Fe2CaBa3O9 (P63/mmc, no. 194), T/K = 600
functional: r²SCAN+U
lattice thermal conductivity κL of an individual 100 nm crystallite along the a axis: 1.3 W m-1 K-1
κL ∥ b (within one 100 nm grain): 1.3 W m-1 K-1
lattice thermal conductivity along the c axis within a single 100 nm grain: 1.6 W m-1 K-1

AlLiK2P2 (Ibam, no. 72), T/K = 300
functional: r2SCAN
lattice thermal conductivity κL of an individual 100 nm crystallite along the a axis: 3.1 W m-1 K-1
κL ∥ b (within one 100 nm grain): 1.4 W m-1 K-1
lattice thermal conductivity along the c axis within a single 100 nm grain: 4.4 W m-1 K-1

In2ZnTe2Se2 (P1, no. 1), T/K = 300
functional: r²SCAN+rVV10
lattice thermal conductivity κL of an individual 100 nm crystallite along the a axis: 2.2 W m-1 K-1
κL ∥ b (within one 100 nm grain): 2.4 W m-1 K-1
lattice thermal conductivity along the c axis within a single 100 nm grain: 2.5 W m-1 K-1

CuCoGaF6 (P-31c), at 300 K
functional: r²SCAN+U
lattice thermal conductivity κL of an individual 100 nm crystallite along the a axis: 1.8 W m-1 K-1
κL ∥ b (within one 100 nm grain): 1.8 W m-1 K-1
lattice thermal conductivity along the c axis within a single 100 nm grain: 0.80 W m-1 K-1

Ba3In2P4O16 (P21/c, no. 14), T/K = 600
functional: r2SCAN
lattice thermal conductivity κL of an individual 100 nm crystallite along the a axis: 0.81 W m-1 K-1
κL ∥ b (within one 100 nm grain): 0.91 W m-1 K-1
lattice thermal conductivity along the c axis within a single 100 nm grain: 1.0 W m-1 K-1

PbSb2O6-type MnSb2O6, T/K = 300
functional: r²SCAN+U
lattice thermal conductivity κL of an individual 100 nm crystallite along the a axis: 7.9 W m-1 K-1
κL ∥ b (within one 100 nm grain): 7.9 W m-1 K-1
lattice thermal conductivity along the c axis within a single 100 nm grain: 4.0 W m-1 K-1

ordered MgSnAs1.5P0.5 (C2, no. 5), T/K = 600
functional: r²SCAN+rVV10
lattice thermal conductivity κL of an individual 100 nm crystallite along the a axis: 2.9 W m-1 K-1
κL ∥ b (within one 100 nm grain): 2.7 W m-1 K-1
lattice thermal conductivity along the c axis within a single 100 nm grain: 2.7 W m-1 K-1

Cd4CsAs3 (P4/mmm, no. 123), T/K = 300
functional: r²SCAN+rVV10
lattice thermal conductivity κL of an individual 100 nm crystallite along the a axis: 1.1 W m-1 K-1
κL ∥ b (within one 100 nm grain): 1.1 W m-1 K-1
lattice thermal conductivity along the c axis within a single 100 nm grain: 0.41 W m-1 K-1

SrCuS2O8 (P-1, no. 2), T/K = 300
functional: r2SCAN
lattice thermal conductivity κL of an individual 100 nm crystallite along the a axis: 2.3 W m-1 K-1
κL ∥ b (within one 100 nm grain): 1.6 W m-1 K-1
lattice thermal conductivity along the c axis within a single 100 nm grain: 1.3 W m-1 K-1

ScCrTeO6 (P-31c), at 300 K
functional: r²SCAN+U
lattice thermal conductivity κL of an individual 100 nm crystallite along the a axis: 8.9 W m-1 K-1
κL ∥ b (within one 100 nm grain): 8.9 W m-1 K-1
lattice thermal conductivity along the c axis within a single 100 nm grain: 6.4 W m-1 K-1

Sr2CoScPO3 (P4/nmm), at 300 K
functional: r2SCAN
remark: metallic, and in good metals electrons carry most of the heat; the lattice part leaves out scattering by electrons, so may be too high
lattice thermal conductivity κL of an individual 100 nm crystallite along the a axis: 2.8 W m-1 K-1
κL ∥ b (within one 100 nm grain): 2.8 W m-1 K-1
lattice thermal conductivity along the c axis within a single 100 nm grain: 0.97 W m-1 K-1

Fe2Sr3O5 (Immm, no. 71), T/K = 300
functional: r²SCAN+U
lattice thermal conductivity κL of an individual 100 nm crystallite along the a axis: 3.7 W m-1 K-1
κL ∥ b (within one 100 nm grain): 4.8 W m-1 K-1
lattice thermal conductivity along the c axis within a single 100 nm grain: 3.2 W m-1 K-1

ordered Sn0.5Ge0.5S (Pmc21, no. 26), T/K = 300
functional: r²SCAN+rVV10
lattice thermal conductivity κL of an individual 100 nm crystallite along the a axis: 3.6 W m-1 K-1
κL ∥ b (within one 100 nm grain): 1.3 W m-1 K-1
lattice thermal conductivity along the c axis within a single 100 nm grain: 1.0 W m-1 K-1

AlZn2AgO4 (I-42m, no. 121), T/K = 600
functional: r2SCAN
lattice thermal conductivity κL of an individual 100 nm crystallite along the a axis: 1.9 W m-1 K-1
κL ∥ b (within one 100 nm grain): 1.9 W m-1 K-1
lattice thermal conductivity along the c axis within a single 100 nm grain: 1.5 W m-1 K-1

Ca2BiF (P21/c), at 300 K
functional: r²SCAN+rVV10
lattice thermal conductivity κL of an individual 100 nm crystallite along the a axis: 1.0 W m-1 K-1
κL ∥ b (within one 100 nm grain): 1.1 W m-1 K-1
lattice thermal conductivity along the c axis within a single 100 nm grain: 1.1 W m-1 K-1

V4MgO10 (P-1, no. 2), T/K = 300
functional: r²SCAN+U
lattice thermal conductivity κL of an individual 100 nm crystallite along the a axis: 4.8 W m-1 K-1
κL ∥ b (within one 100 nm grain): 6.2 W m-1 K-1
lattice thermal conductivity along the c axis within a single 100 nm grain: 5.7 W m-1 K-1

LaZnPO (R-3m), at 300 K
functional: r2SCAN
lattice thermal conductivity κL of an individual 100 nm crystallite along the a axis: 5.9 W m-1 K-1
κL ∥ b (within one 100 nm grain): 5.9 W m-1 K-1
lattice thermal conductivity along the c axis within a single 100 nm grain: 2.7 W m-1 K-1

Ta2O5 (Pmmn), at 600 K
functional: r2SCAN
lattice thermal conductivity κL of an individual 100 nm crystallite along the a axis: 4.2 W m-1 K-1
κL ∥ b (within one 100 nm grain): 2.5 W m-1 K-1
lattice thermal conductivity along the c axis within a single 100 nm grain: 8.0 W m-1 K-1

In2Ca5P6 (Pbam, no. 55), T/K = 300
functional: r2SCAN
lattice thermal conductivity κL of an individual 100 nm crystallite along the a axis: 1.5 W m-1 K-1
κL ∥ b (within one 100 nm grain): 1.5 W m-1 K-1
lattice thermal conductivity along the c axis within a single 100 nm grain: 3.0 W m-1 K-1

Li2CoS2O8 (P21/c, no. 14), T/K = 300
functional: r²SCAN+U
lattice thermal conductivity κL of an individual 100 nm crystallite along the a axis: 3.0 W m-1 K-1
κL ∥ b (within one 100 nm grain): 2.1 W m-1 K-1
lattice thermal conductivity along the c axis within a single 100 nm grain: 2.8 W m-1 K-1

WCs2S4 (Pnma, no. 62), T/K = 300
functional: r²SCAN+rVV10
lattice thermal conductivity κL of an individual 100 nm crystallite along the a axis: 0.34 W m-1 K-1
κL ∥ b (within one 100 nm grain): 0.51 W m-1 K-1
lattice thermal conductivity along the c axis within a single 100 nm grain: 0.32 W m-1 K-1

brownmillerite-type Cr2Ca2O5, T/K = 600
functional: r²SCAN+U
lattice thermal conductivity κL of an individual 100 nm crystallite along the a axis: 2.1 W m-1 K-1
κL ∥ b (within one 100 nm grain): 2.1 W m-1 K-1
lattice thermal conductivity along the c axis within a single 100 nm grain: 1.9 W m-1 K-1

MnYSr2S5 (Cmc21, no. 36), T/K = 300
functional: r2SCAN
lattice thermal conductivity κL of an individual 100 nm crystallite along the a axis: 2.2 W m-1 K-1
κL ∥ b (within one 100 nm grain): 0.56 W m-1 K-1
lattice thermal conductivity along the c axis within a single 100 nm grain: 0.77 W m-1 K-1

InScS3 (Cmc21, no. 36), T/K = 300
functional: r²SCAN+rVV10
lattice thermal conductivity κL of an individual 100 nm crystallite along the a axis: 5.2 W m-1 K-1
κL ∥ b (within one 100 nm grain): 0.59 W m-1 K-1
lattice thermal conductivity along the c axis within a single 100 nm grain: 3.4 W m-1 K-1

ordered CuGaTe1.5Se0.5 (C2, no. 5), T/K = 300
functional: r²SCAN+rVV10
lattice thermal conductivity κL of an individual 100 nm crystallite along the a axis: 4.3 W m-1 K-1
κL ∥ b (within one 100 nm grain): 4.4 W m-1 K-1
lattice thermal conductivity along the c axis within a single 100 nm grain: 4.4 W m-1 K-1

MoTe2 (P-6m2, no. 187), T/K = 300
functional: r²SCAN+rVV10
lattice thermal conductivity κL of an individual 100 nm crystallite along the a axis: 13 W m-1 K-1
κL ∥ b (within one 100 nm grain): 13 W m-1 K-1
lattice thermal conductivity along the c axis within a single 100 nm grain: 0.41 W m-1 K-1

IrYBa3O6 (R-3c, no. 167), T/K = 300
functional: r2SCAN
lattice thermal conductivity κL of an individual 100 nm crystallite along the a axis: 3.0 W m-1 K-1
κL ∥ b (within one 100 nm grain): 3.0 W m-1 K-1
lattice thermal conductivity along the c axis within a single 100 nm grain: 6.1 W m-1 K-1

ScIn(PO4)2 (I-4m2), at 600 K
functional: r2SCAN
lattice thermal conductivity κL of an individual 100 nm crystallite along the a axis: 3.7 W m-1 K-1
κL ∥ b (within one 100 nm grain): 3.7 W m-1 K-1
lattice thermal conductivity along the c axis within a single 100 nm grain: 4.9 W m-1 K-1

Ru2CoSr6O12 (C2/m, no. 12), T/K = 300
functional: r²SCAN+U
lattice thermal conductivity κL of an individual 100 nm crystallite along the a axis: 2.2 W m-1 K-1
κL ∥ b (within one 100 nm grain): 2.7 W m-1 K-1
lattice thermal conductivity along the c axis within a single 100 nm grain: 2.2 W m-1 K-1

CdSrB2O5 (C2/c, no. 15), T/K = 600
functional: r2SCAN
lattice thermal conductivity κL of an individual 100 nm crystallite along the a axis: 1.3 W m-1 K-1
κL ∥ b (within one 100 nm grain): 1.2 W m-1 K-1
lattice thermal conductivity along the c axis within a single 100 nm grain: 1.2 W m-1 K-1

Al4TiO8 (C2/m), at 300 K
functional: r2SCAN
lattice thermal conductivity κL of an individual 100 nm crystallite along the a axis: 6.7 W m-1 K-1
κL ∥ b (within one 100 nm grain): 21 W m-1 K-1
lattice thermal conductivity along the c axis within a single 100 nm grain: 8.1 W m-1 K-1

BiKSe2 (R-3m, no. 166), T/K = 300
functional: r²SCAN+rVV10
lattice thermal conductivity κL of an individual 100 nm crystallite along the a axis: 1.8 W m-1 K-1
κL ∥ b (within one 100 nm grain): 1.8 W m-1 K-1
lattice thermal conductivity along the c axis within a single 100 nm grain: 1.2 W m-1 K-1